Hf2Co2Pt2ZnAl (space group P-4m2, No. 115)
functional: r²SCAN
size of the spin moment per cobalt atom with spin-orbit interaction included: 1.65 Bohr magnetons

RbLiPuCl6 (space group P-31c, No. 163)
functional: r2SCAN+rVV10
size of the spin moment per plutonium atom with spin-orbit interaction included: 3.66 Bohr magnetons
total spin magnetization with SOC: 3.84 μB per formula unit

RbTl3Mn2Cl9 (space group P-3m1, No. 164)
functional: r2SCAN+U+rVV10
size of the spin moment per manganese atom with spin-orbit interaction included: 4.13 Bohr magnetons
total spin magnetization with SOC: 9.00 μB per formula unit

NaPb2PuCl8 (space group P2/m, No. 10)
functional: r2SCAN+rVV10
size of the spin moment per plutonium atom with spin-orbit interaction included: 4.54 Bohr magnetons
total spin magnetization with SOC: 4.85 μB per formula unit

CrSn(BO3)2 (space group P-1, No. 2)
functional: r2SCAN+U
size of the spin moment per chromium atom with spin-orbit interaction included: 3.20 Bohr magnetons

LiPuZrS4 (space group Imma, No. 74)
functional: r²SCAN
size of the spin moment per plutonium atom with spin-orbit interaction included: 4.46 Bohr magnetons
total spin magnetization with SOC: 4.84 μB per formula unit

Na6VI8 (space group Fm-3m, No. 225)
functional: r2SCAN+U+rVV10
size of the spin moment per vanadium atom with spin-orbit interaction included: 2.73 Bohr magnetons

PuBO3 (space group P2_1/m, No. 11)
functional: r²SCAN
size of the spin moment per plutonium atom with spin-orbit interaction included: 4.28 Bohr magnetons
total spin magnetization with SOC: 4.85 μB per formula unit

Hf3Fe8Si (space group R3m, No. 160)
functional: r²SCAN
size of the spin moment per hafnium atom with spin-orbit interaction included: 0.52 Bohr magnetons
size of the spin moment per iron atom with spin-orbit interaction included: 2.44 Bohr magnetons
total spin magnetization with SOC: 15.85 μB per formula unit

RbPb2UBr8 (space group P2/m, No. 10)
functional: r2SCAN+U
size of the spin moment per uranium atom with spin-orbit interaction included: 2.64 Bohr magnetons
total spin magnetization with SOC: 2.88 μB per formula unit

Na4ScPu3Se8 (space group R-3m, No. 166)
functional: r2SCAN+rVV10
size of the spin moment per plutonium atom with spin-orbit interaction included: 4.63 Bohr magnetons
total spin magnetization with SOC: 14.56 μB per formula unit

RbPuP2S7 (space group P2_1/c, No. 14)
functional: r²SCAN
size of the spin moment per plutonium atom with spin-orbit interaction included: 4.63 Bohr magnetons
total spin magnetization with SOC: 4.86 μB per formula unit

FePt2O6 (space group P-31m, No. 162)
functional: r²SCAN
size of the spin moment per iron atom with spin-orbit interaction included: 3.84 Bohr magnetons
total spin magnetization with SOC: 0.57 μB per formula unit

Fr2RbMoF6 (space group Fm-3m, No. 225)
functional: r2SCAN+U
size of the spin moment per molybdenum atom with spin-orbit interaction included: 1.75 Bohr magnetons
total spin magnetization with SOC: 3.00 μB per formula unit

NaPaBrCl4 (space group C2/m, No. 12)
functional: r2SCAN+rVV10
size of the spin moment per protactinium atom with spin-orbit interaction included: 0.85 Bohr magnetons

HfMn2 (space group R-3m, No. 166)
functional: r²SCAN
size of the spin moment per hafnium atom with spin-orbit interaction included: 0.43 Bohr magnetons
size of the spin moment per manganese atom with spin-orbit interaction included: 2.84 Bohr magnetons
total spin magnetization with SOC: 2.16 μB per formula unit

Np2SnF11 (space group Ibam, No. 72)
functional: r2SCAN+U
size of the spin moment per neptunium atom with spin-orbit interaction included: 2.83 Bohr magnetons
total spin magnetization with SOC: 6.73 μB per formula unit

Sr2Pb2Cu2RuO8Cl (space group P4/mmm, No. 123)
functional: r²SCAN
size of the spin moment per copper atom with spin-orbit interaction included: 0.53 Bohr magnetons
size of the spin moment per ruthenium atom with spin-orbit interaction included: 1.41 Bohr magnetons

EuMnBi2 (space group I4/mmm, No. 139)
functional: r2SCAN+rVV10
size of the spin moment per europium atom with spin-orbit interaction included: 6.87 Bohr magnetons
size of the spin moment per manganese atom with spin-orbit interaction included: 4.23 Bohr magnetons

MnPuO4(OH)2 (space group Cm, No. 8)
functional: r²SCAN
size of the spin moment per manganese atom with spin-orbit interaction included: 2.43 Bohr magnetons
size of the spin moment per plutonium atom with spin-orbit interaction included: 1.87 Bohr magnetons
total spin magnetization with SOC: 4.88 μB per formula unit

ThPu2F11 (space group Ibam)
functional: r2SCAN+U
size of the spin moment per plutonium atom with spin-orbit interaction included: 3.79 Bohr magnetons
total spin magnetization with SOC: 8.68 μB per formula unit

SrPuO4 (space group C2/m, No. 12)
functional: r²SCAN
size of the spin moment per plutonium atom with spin-orbit interaction included: 1.84 Bohr magnetons
total spin magnetization with SOC: 1.93 μB per formula unit

CrSnSe3 (space group R-3, No. 148)
functional: r2SCAN+rVV10
size of the spin moment per chromium atom with spin-orbit interaction included: 2.98 Bohr magnetons
total spin magnetization with SOC: 3.00 μB per formula unit

NaAg2OsBr8 (space group P2/m, No. 10)
functional: r2SCAN+rVV10
size of the spin moment per osmium atom with spin-orbit interaction included: 1.21 Bohr magnetons

Pu3GeC (space group P63/mmc)
functional: r²SCAN
size of the spin moment per plutonium atom with spin-orbit interaction included: 4.26 Bohr magnetons
size of the spin moment per germanium atom with spin-orbit interaction included: 0.30 Bohr magnetons
size of the spin moment per carbon atom with spin-orbit interaction included: 0.32 Bohr magnetons
total spin magnetization with SOC: 15.53 μB per formula unit

CoNb3Te6 (space group P6_322, No. 182)
functional: r²SCAN
size of the spin moment per cobalt atom with spin-orbit interaction included: 2.01 Bohr magnetons

Sr2CuUS5 (space group Cmc2_1, No. 36)
functional: r²SCAN
size of the spin moment per uranium atom with spin-orbit interaction included: 1.11 Bohr magnetons

BaNpTcO6 (space group P312, No. 149)
functional: r2SCAN+U
size of the spin moment per neptunium atom with spin-orbit interaction included: 1.21 Bohr magnetons
size of the spin moment per technetium atom with spin-orbit interaction included: 1.57 Bohr magnetons

Mn2Au6Ga (space group P4_2/mnm, No. 136)
functional: r²SCAN
size of the spin moment per manganese atom with spin-orbit interaction included: 4.20 Bohr magnetons
total spin magnetization with SOC: 8.48 μB per formula unit

GdPaTe4 (space group Imm2, No. 44)
functional: r2SCAN+rVV10
size of the spin moment per gadolinium atom with spin-orbit interaction included: 7.06 Bohr magnetons
size of the spin moment per protactinium atom with spin-orbit interaction included: 0.78 Bohr magnetons
total spin magnetization with SOC: 8.00 μB per formula unit

CrMn2SbN (space group P4/mmm)
functional: r²SCAN
size of the spin moment per chromium atom with spin-orbit interaction included: 2.89 Bohr magnetons
size of the spin moment per manganese atom with spin-orbit interaction included: 3.54 Bohr magnetons

AcMo(PO4)2 (space group P-3, No. 147)
functional: r2SCAN+U
size of the spin moment per molybdenum atom with spin-orbit interaction included: 1.78 Bohr magnetons
total spin magnetization with SOC: 3.00 μB per formula unit